Formula & Space group & System & Functional & Remark & Result \\
\hline
AcH(CN2) & Cmcm & - & r²SCAN & - & calculated least direct gap 3.91 eV; calculated band gap with spin-orbit coupling 3.79 eV \\
melt-quenched amorphous C$_{0.72}$H$_{0.28}$ (density 1.732 g/cm³) & - & - & r2SCAN+rVV10 & a learned potential made the glass & Young's modulus 108.863 GPa; mean coordination 3.154; mean bond length 1.437 Å; formation energy 0.278 eV/atom; pressure 1.275 GPa \\
CrNbO$_{4}$ & P2/c, #13 & - & r2SCAN+U & - & energy above hull 0.0 meV/atom; density 5.42 g/cm³ \\
SrHgO$_{2}$ & R$\bar{3}$m, #166 & - & HSE & - & calculated band gap 3.97 eV \\
Li$_{6}$AuSn & R$\bar{3}$m, #166 & - & r²SCAN & - & permittivity at 633 nm (ε1) -10; permittivity at 633 nm (ε2) 17 \\
KAg(NO$_{3}$)$_{4}$ & P2$_{1}$/c, #14 & - & r²SCAN & - & nearest neighbours (N–O) 1.21 Å; nearest neighbours (Ag–O) 2.03 Å; nearest neighbours (K–O) 2.78 Å \\
murdochite-type Mg$_{6}$MnO$_{8}$ & - & - & r2SCAN+U+rVV10 & - & largest atomic moment 2.64 μB; magnetisation 0.00 T; lead of parallel spins over the best other order -2 meV per magnetic atom \\
TiCu$_{3}$Ga & Cmcm, #63 & - & r²SCAN & - & plasma frequency 3.89 eV; rms Fermi velocity 4.47 ×10⁵ m/s; resistivity times mean free path 15.7 ×10⁻¹⁶ Ω m²; lowest plasma frequency 3.16 eV; highest plasma frequency 4.57 eV; resistivity times mean free path along best axis 12.0 ×10⁻¹⁶ Ω m² \\
YH$_{2}$(111) [Fm$\bar{3}$m] on top of PtS$_{2}$(0001) [P$\bar{3}$m1] & - & - & r2SCAN+rVV10 with HSE06 band edges & this method failed a lab check: a barrier's change between two metals on one substrate & electron barrier 0.541 eV; hole barrier 0.659 eV \\
AlVO3 & R-3 & - & r2SCAN+U+rVV10 & - & bulk modulus 243 GPa \\
monoclinic HfO$_{2}$ & - & strontium–silicon defect pair (Sr$_{Hf}$–Si$_{Hf}$) & HSE & the host may rearrange around Si_Hf–Sr_Hf(0) & metastable transition level above valence band (0/-1) 1.76 eV; metastable transition level below conduction band (0/-1) 3.93 eV \\
NbNiB$_{2}$ & Pnma, #62 & - & r²SCAN & - & zero point swelling 0.72 % of volume; volume at 300 K 9.65 Å³/atom; density at 300 K 7.45 g/cm³; static bulk modulus 284 GPa; bulk modulus at 0 K 277 GPa; bulk modulus at 300 K 274 GPa \\
a-B$_{18}$Fe$_{71}$Mo$_{11}$ & - & - & r²SCAN & a learned potential made the glass & density 7.751 g/cm³; mean coordination 12.21; mean bond length 2.515 Å; formation energy 0.088 eV/atom \\
Ni$_{2}$IrTe$_{6}$ & C2/m, #12 & - & r2SCAN+rVV10 & - & electrons per atom (filled shells, Ni 3d) 8.8; band centre from the Fermi level (filled shells, Ni 3d) -2.56 eV; electrons per atom (filled shells, Ir 5d) 8.1; band centre from the Fermi level (filled shells, Ir 5d) -3.00 eV; electrons per atom (filled shells, Te 5s) 1.9; band centre from the Fermi level (filled shells, Te 5s) -11.79 eV \\
Ir$_{3}$Co & Pm$\bar{3}$m, #221 & lattice parameters set to Ir$_{3}$Rh values & PET-OMat-S (machine-learned potential) & - & lowest optical phonon at the zone centre (negative if imaginary) 87.78 cm⁻¹ \\
Ca$_{2}$Pt$_{4}$Ge$_{3}$P & P$\bar{4}$m2, #115 & - & r²SCAN & - & interband ε2 (3 eV) 6.7; interband ε2 (5 eV) 6.6 \\
B2 RuAl & Pm-3m & (111) surface, ending in half a plane of Ru over Al & r²SCAN & - & work function 4.78 eV \\
Ni$_{9}$CuSi$_{2}$ & P4/mmm, #123 & - & r²SCAN & - & shear modulus 100 GPa; Young's modulus 262 GPa; Poisson ratio 0.31; density 8.52 g/cm³; hydrostatic bulk modulus 226 GPa; universal anisotropy index 0.90 \\
(001)-oriented K$_{3}$BP$_{2}$ surface & C2/c, #15 & top layer K, then P & r2SCAN+rVV10 & - & empty surface states below conduction bottom 0.38 eV; tensile surface stress averaged over directions 0.2 N/m \\
amorphous SiO2 & - & interstitial N & HSE & this method missed its lab check; a learned potential made the glass; HSE06 spreads holes too much in silica & standard deviation over sites of the vertical level above valence band (charge +1 to 0) 1.23 eV; standard deviation over sites of the vertical level above valence band (charge 0 to +1) 0.05 eV; standard deviation over sites of the vertical level above valence band (charge 0 to -1) 0.17 eV; standard deviation over sites of the vertical level above valence band (charge -1 to 0) 0.49 eV; standard deviation over sites of the vertical level above valence band (charge -2 to -1) 0.46 eV \\
MgZrZnAl & Pmmm, #47 & - & r²SCAN & - & formation energy -0.33 eV per atom \\
Sc$_{4}$Co$_{3}$Au & P4/mmm, #123 & - & r²SCAN & - & states at the Fermi level 0.38 per eV per atom \\
Cr$_{4}$Co$_{8}$Al$_{3}$Ge & R$\bar{3}$m, #166 & - & r²SCAN & - & field gradient Vzz (Ge) -0.03 ×10²¹ V/m² \\
InVSbF$_{6}$ & P3, #143 & - & r2SCAN+U+rVV10 & - & switching barrier upper bound 78.7 meV/atom; polar well depth upper bound 78.7 meV/atom; ideal switching field upper bound 144 MV/cm; non-polar reference's energy above the crystal 78.7 meV/atom \\